Experiments find that BaPbO3 (oxygen-deficient, n-type) has a Sommerfeld coefficient of 0.6 mJ/(mol K²). Experiment gives URu2Si2 a Sommerfeld coefficient of 60 mJ/(mol K²). Experiments find that YbAl2 has a Sommerfeld coefficient of 17 mJ/(mol K²). Experiment gives EuRu4Sb12 (filled skutterudite) a Sommerfeld coefficient of 73 mJ/(mol K²). Experiments find that Zr has a Sommerfeld coefficient of 3 mJ/(mol K²). Experiment gives Ce5Rh4 (from above the ordering temperature) a Sommerfeld coefficient of 450 mJ/(mol K²). Experiments find that MoC0.5 (α-Mo2C, orthorhombic, carbon ordered) has a Sommerfeld coefficient of 3.4 mJ/(mol K²). Experiment gives Sb (rhombohedral) a Sommerfeld coefficient of 0.11 mJ/(mol K²). Experiment gives CeFe2Ge2 (I4/mmm, ThCr2Si2 type, approximate value, heavy fermion) a Sommerfeld coefficient of 210 mJ/(mol K²). Experiments find that Hf has a Sommerfeld coefficient of 2.2 mJ/(mol K²). Experiments find that Ag (1 to 5 K) has a Sommerfeld coefficient of 0.61 mJ/(mol K²). Experiments find that Yb has a Sommerfeld coefficient of 2.9 mJ/(mol K²). Experiments find that UNi2In (Fm-3m, MnCu2Al type, low-temperature C/T, lowest T or extrapolated to 0 K) has a Sommerfeld coefficient of 45 mJ/(mol K²). Experiments find that NpRh3 (Pm-3m, AuCu3 type) has a Sommerfeld coefficient of 95 mJ/(mol K²). Experiment gives CeAl3 (approximate, below 0.1 K) a Sommerfeld coefficient of 1600 mJ/(mol K²). Experiment gives Fe0.3333TiS2 a Sommerfeld coefficient of 30 mJ/(mol K²).